| Crystal | Symmetry | Method | Result |
|---|---|---|---|
| Hg3IBr5 | P31m, #157 | r2SCAN+rVV10 | cell volume 274.8 Å³; number of atoms in the cell 9 |
| TiPdAg2 | Pmmn, #59 | EAM (force field) | conventional cell volume 134.4 Å³; number of atoms in the cell 8 |
| Sn10SSeTe8 | C2/m, #12 | PET-OMat-S (machine-learned potential) | unit cell volume (40 atoms) 1266 Å³ |
| Hf2TiCu2Zn5 | P4/mbm, #127 | r²SCAN | conventional cell volume (20 atoms) 303.8 Å³ |
| ordered Zr0.5Ti0.5Se2 | P2/m, #10 | r2SCAN+D3 | cell volume V (6 atoms) 142.1 Å³ |
| W2MoS6 | Cm, #8 | r2SCAN+D3(BJ) | unit-cell volume (Z = 2) 322.4 Å³ |
| Fe2P-type Pt2Ge | P-62m | HISS | volume of the conventional unit cell 135.9 Å³; number of formula units Z 3; volume per atom 15.10 Å³ |
| rock-salt BaSe | Fm-3m | r2SCAN+D3 | cell volume 288.9 Å³; number of atoms in the cell 8 |
| FeCoP | Pnma, #62 | r²SCAN | cell volume V (12 atoms) 129.0 Å³; volume per atom 10.75 Å³ |
| MgNb2O6 | P-421m, #113 | PBE | unit-cell volume (Z = 2) 212.3 Å³ |
| In3Se2S2 | C2/m | SG4 | volume of the unit cell 323.8 Å³; number of formula units Z 2 |
| Cu3Ir4Sn2 | P-3m1 | MACE-MPA-0 (machine-learned potential) | unit cell volume (9 atoms) 134.4 Å³; volume per atom 14.94 Å³ |